Simulation summary

Within DFT (r2SCAN), Pa2O2Se (P-3m1, no. 164) is found to have an average Bader volume of Pa of 19.9 Å^3, an average Bader volume of O of 11.5 Å^3 and an average Bader volume of Se of 26.7 Å^3.

Na3LaU2Se6 (C2/m, no. 12) was studied in r²SCAN+rVV10 shifted to the HSE06 gap, where its computed onset energy in excess of the band gap Eg equals 0.06 eV, its energy at which direct absorption first reaches 10 per micrometre equals 0.98 eV, its direct contribution to the absorption coefficient at 589 nm equals 9.5 per μm and its photovoltaic efficiency limit of a 0.5 μm film from direct optical transitions equals 26.7 %.

The (10-12) surface of LaPdAs (P63/mmc) (ending in PdAs over 2 La) was studied in DFT (r2SCAN), where its E_surf equals 0.99 J/m^2.

Within DFT (PBEsol), SrYSi (I4/mmm, no. 139) (in the SrYGa lattice) is found to have a near-Fermi-level density of states (DOS, window half-width ≈ 0.2 eV) of 0.871 states/eV per atom, a direction-averaged ωp of 2.048 eV, a free-carrier plasma energy in the ab plane of 2.117 eV, a Drude ħω_p (c-axis component) of 1.902 eV, a ρ × λ (directional average) of 28.79 10⁻¹⁶ Ω m² and a ρλ figure of merit for basal-plane transport of 27.97 10⁻¹⁶ Ω m².